r2SCAN run on FePt2Ni in P4/mmm finished: min. optical phonon freq. at Γ (imag. as negative) = 101.9 cm-1
r2SCAN run on La5Ni2Cu in #140 finished: mean La Bader volume = 26.9 Å3, mean Ni Bader volume = 23.2 Å3, mean Cu Bader volume = 29.5 Å3